Computed values

Within GAM, a neutral Hf vacancy (VHf) in trigonal Hf<sub>3</sub>Ni<sub>4</sub>Si<sub>2</sub> [P31m, #157] (27-atom supercell, elemental reference states) is found to have a defect formation enthalpy ΔH<sub>f</sub> of 5.13 eV. A neutral Ba vacancy in BaZnIn3 [I4mm] (25-atom cell, from the pure elements) was studied in LDA (remark: doubtful: it includes the strain energy of another functional's geometry), where its defect formation enthalpy ΔH<sub>f</sub> equals 3.74 eV. Within r²SCAN, a neutral Ga vacancy (VGa) in cubic Mn<sub>3</sub>GaC [Pm-3m, #221] (at the Ga-rich extreme) is found to have a defect formation enthalpy ΔH<sub>f</sub> of 2.07 eV. Within LDA, a neutral Ni vacancy (VNi) (site 4 of 5) in orthorhombic Mn<sub>3</sub>FeNi<sub>12</sub> [Cmmm, #65] (32-atom supercell, elemental reference states) (remark: doubtful: it includes the strain energy of another functional's geometry) is found to have a defect formation enthalpy ΔH<sub>f</sub> of 2.32 eV.